First-principles data

At the r2SCAN+U level, Cu5MgO8 (I-4m2) shows a Λ$_{50}$ (r2SCAN+U phonon BTE, 300 K) of 95.9 nm, a four-phonon scattering fraction for heat-carrying modes at 300 K from the Boltzmann transport equation with r2SCAN+U of 7.5 % and a gain in phonon thermal conductivity at 300 K with a single isotope per element (r2SCAN with a Hubbard U) of 1.02 %.
According to r2SCAN+U, Mn$_{3}$Ba$_{4}$O$_{10}$ (Cmce) has a Λ$_{50}$ (r2SCAN+U phonon BTE, 300 K) of 21.8 nm and a four-phonon scattering fraction for heat-carrying modes at 300 K from the Boltzmann transport equation with r2SCAN+U of 10.0 %.
According to r2SCAN+U, Sm2MnTiO6 (P21/c) has a Λ$_{50}$ (r2SCAN+U phonon BTE, 300 K) of 49.3 nm, a four-phonon scattering fraction for heat-carrying modes at 300 K from the Boltzmann transport equation with r2SCAN+U of 9.5 % and a gain in phonon thermal conductivity at 300 K with a single isotope per element (r2SCAN with a Hubbard U) of 0.81 %.
According to r2SCAN+U, TiMnPr$_{2}$O$_{6}$ (P2$_{1}$/c) has a Λ$_{50}$ (r2SCAN+U phonon BTE, 300 K) of 51.3 nm and a four-phonon scattering fraction for heat-carrying modes at 300 K from the Boltzmann transport equation with r2SCAN+U of 6.0 %.